First-principles data

When MnCo2Al4 (P4/mmm, no. 123) is calculated with PBEsol+DMFT (remark: not the ground state), the γ is 41.181 mJ/(mol K²).
When Ti4Ni3PtGe4 (P-43m) is calculated with PET-OMAD-S (machine-learned potential), the linear CTE α_avg (300 K) is 8.009 ppm/°C, the Grüneisen constant γ at 300 K is 1.443, the Cp at 300 K is 276.1 J/(mol K) and the entropy S at T = 298.15 K is 328.1 J/(mol K).
We ran PBEsol+DMFT on a (11-20)-oriented surface of MoRu2Co (P-6m2, no. 187) (t_film = 6.7 Å) and found that its γ is 45.64 mJ/(mol K²).
We ran r²SCAN on a-FeSiB (atomic ratio Fe:Si:B = 61:15:24) (remark: a learned potential made the glass) and found that its vibrational entropy at 300 K is 2.71 k_B per atom and its phonon zero-point energy is 55.2 meV atom⁻¹.
We ran r²SCAN, harmonic, at constant volume on Mn4Rh3Pt (I4/mmm, no. 139) and found that its molar heat capacity at constant volume at 298 K (harmonic, r²SCAN) is 188.0 J/(mol K).
We ran r²SCAN+rVV10 on Y2GaSb (Cmcm) and found that its energy above the convex hull is 45 meV atom⁻¹, its atomization energy per atom is 4.67 eV atom⁻¹, its DOS at EF is 0.30 per eV per atom, its band-structure Sommerfeld coefficient γ_band is 2.88 mJ/(mol K²), its crystallographic density Dx is 5.71 g/cm3 and its E_form (SOC) is -1.046 eV atom⁻¹.
We ran PBEsol+DMFT on Co3Ge2 (R-3m, no. 166) and found that its γ is 33.760 mJ/(mol K²).
We ran PBEsol+DMFT on a 2D slab of Hf2VS4Te2 (C2/m, no. 12) (layer number N = 1) and found that its γ is 54.081 mJ/(mol K²).
Experimentally, CaMoO3 (Pnma) has a standard entropy of 103.3 J/(mol K). We ran r²SCAN+U on CaMoO3 (Pnma, no. 62) and found that its vibrational entropy at 50 K is 3.5 J/(mol K), its vibrational entropy at 100 K is 20.0 J/(mol K), its vibrational entropy at 200 K is 60.5 J/(mol K), its vibrational entropy at 298 K is 96.5 J/(mol K), its vibrational entropy at 600 K is 172.5 J/(mol K) and its vibrational entropy at 1000 K is 233.5 J/(mol K).
We ran r²SCAN on Pt2SeS (Fmmm) and found that its linear CTE α_avg (300 K) is 3.983 ppm/°C, its Grüneisen constant γ at 300 K is 0.777, its Cp at 300 K is 90.56 J/(mol K) and its entropy S at T = 298.15 K is 126.20 J/(mol K).
When InAl3N3P (Pm, no. 6) is calculated with PBEsol, the min. optical phonon freq. at Γ (imag. as negative) is 114.7 cm-1, the linear CTE α_avg (300 K) is 4.016 ppm/°C, the Grüneisen constant γ at 300 K is 0.778, the Cp at 300 K is 144.88 J/(mol K) and the entropy S at T = 298.15 K is 129.36 J/(mol K).
As measured, Sc2Ni (Fd-3m) has a Sommerfeld coefficient of 14.4 mJ/(mol K²) (fcc). When Sc2Ni (Fd-3m) is calculated with r²SCAN, the energy above the convex hull is 16 meV atom⁻¹, the atomization energy per atom is 4.56 eV atom⁻¹, the DOS at EF is 0.83 per eV per atom, the band-structure Sommerfeld coefficient γ_band is 5.91 mJ/(mol K²) and the crystallographic density Dx is 4.50 g/cm3.